Q: What does r2SCAN meta-GGA give for B12 Os2 Re1 Ti8 V1 [Pmmm] (partner: Cu(111), face: (0 0 1))?
A: The r²SCAN adhesion energy per unit area on copper (111) is 3.64 J m⁻² and the ratio of work of adhesion to work of cohesion for the interface with Cu(111) (DFT-r2SCAN) is 1.16.